{"formula": "orthorhombic BaCdPo2", "sg": "Pnma", "xc": "HSE06+D3", "magnetic moment [μB per atom]": 0.0}
{"formula": "monoclinic iron(II) oxide", "sg": "C2/c", "xc": "r2SCAN+U", "magnetic moment [μB per atom]": 0.0}
{"formula": "rhombohedral K3Ce3US8", "sg": "R-3m", "xc": "r2SCAN+rVV10", "magnetic moment [μB per atom]": 0.3}
{"formula": "CoNi2Pt9", "sg": "P4/mmm", "xc": "r2SCAN", "magnetic moment [μB per atom]": 0.5}
{"formula": "TlCuMnTe2Se", "sg": "P21/m", "xc": "r2SCAN+rVV10", "magnetic moment [μB per atom]": 0.6}
{"formula": "monoclinic Al2O2(CO3)", "sg": "C2/c", "xc": "r2SCAN+rVV10", "magnetic moment [μB per atom]": 0.0}
{"formula": "tetragonal K2CuBr4", "sg": "P4/mmm", "xc": "r2SCAN+rVV10", "magnetic moment [μB per atom]": 0.0}
{"formula": "orthorhombic NiAuF", "sg": "Cmc21", "xc": "r2SCAN", "magnetic moment [μB per atom]": 0.0}
{"formula": "monoclinic CoNiCu3", "sg": "Cm", "case": "+1.8% shear strain between [001] and [010]", "xc": "r2SCAN", "magnetic moment [μB per atom]": 0.5}
{"formula": "trigonal Be2AlO2N", "sg": "P3m1", "xc": "r2SCAN", "magnetic moment [μB per atom]": 0.0}
{"formula": "rhombohedral Ba4RhO6", "sg": "R-3c", "xc": "r2SCAN", "magnetic moment [μB per atom]": 0.0}
{"formula": "orthorhombic AgVMoS4", "sg": "Cmcm", "xc": "r2SCAN+rVV10", "magnetic moment [μB per atom]": 0.0}
{"formula": "tetragonal CrNi6Sn", "sg": "P4/mmm", "xc": "r2SCAN", "magnetic moment [μB per atom]": 0.3}
{"formula": "orthorhombic CaSn2O3", "sg": "Pnma", "xc": "r2SCAN+rVV10", "magnetic moment [μB per atom]": 0.0}
{"formula": "monoclinic Cs2Cd2F7", "sg": "C2/m", "xc": "r2SCAN", "magnetic moment [μB per atom]": 0.1}
{"formula": "monoclinic Cs2RbFeBr5F", "sg": "Cm", "xc": "r2SCAN+U", "magnetic moment [μB per atom]": 0.0}
{"formula": "tetragonal RbSn", "sg": "I41/acd", "xc": "r2SCAN", "magnetic moment [μB per atom]": 0.0}
{"formula": "triclinic CrV(PO4)2", "sg": "P1", "xc": "r2SCAN+U", "magnetic moment [μB per atom]": 0.0}
{"formula": "Y3Ni7P4", "sg": "C2/m", "xc": "r2SCAN", "magnetic moment [μB per atom]": 0.0}
{"formula": "rhombohedral GeSb2Se4", "sg": "R3m", "xc": "vdW-DF-cx", "magnetic moment [μB per atom]": 0.0}
{"formula": "rhombohedral Ti2Cr2C3", "sg": "R3m", "xc": "mBEEF", "magnetic moment [μB per atom]": 0.4}
{"formula": "orthorhombic MnOs", "sg": "Pmma", "xc": "r2SCAN", "magnetic moment [μB per atom]": 0.0}
{"formula": "orthorhombic FeCoSi", "sg": "Pnma", "xc": "r2SCAN", "magnetic moment [μB per atom]": 0.9}
{"formula": "orthorhombic VNi5Pd2", "sg": "Pbam", "xc": "r2SCAN", "magnetic moment [μB per atom]": 0.2}
{"formula": "Cr2Mn4Ga3C3", "sg": "C2/c", "xc": "r2SCAN", "magnetic moment [μB per atom]": 0.0}
{"formula": "tetragonal CdCuO2", "sg": "I-42d", "xc": "PBEsol", "magnetic moment [μB per atom]": 0.2}
{"formula": "Rb2TcO4", "sg": "I4/mmm", "xc": "r2SCAN", "magnetic moment [μB per atom]": 0.0}
{"formula": "orthorhombic LiAlSeS", "sg": "Pmm2", "xc": "r2SCAN+rVV10", "magnetic moment [μB per atom]": 0.0}
{"formula": "orthorhombic dimanganese nitride", "sg": "Pbcn", "case": "spins ferromagnetic", "xc": "HSE12s", "magnetic moment [μB per atom]": 2.3}
{"formula": "rhombohedral SrGa2N2", "sg": "R-3m", "xc": "r2SCAN", "magnetic moment [μB per atom]": 0.0}
{"formula": "monoclinic CaY2Te4", "sg": "P2/m", "xc": "HSE06", "magnetic moment [μB per atom]": 0.0}
{"formula": "orthorhombic Sc5ZrCo6", "sg": "Cmmm", "xc": "r2SCAN", "magnetic moment [μB per atom]": 0.2}